DFT results

Compound  Symmetry  Theory  Result
BaCa2LaNi  No. 123  MACE-MPA-0 (machine-learned potential)  Hill shear modulus 11.19 GPa; E_Hill 28.79 GPa; elastic stiffness c11 32.91 GPa; elastic stiffness c12 11.72 GPa; elastic stiffness c13 18.28 GPa; elastic stiffness c33 46.99 GPa
CuMgO2  No. 11  r²SCAN  d_NN(Cu–O) 1.95 Å; d_NN(Mg–O) 2.03 Å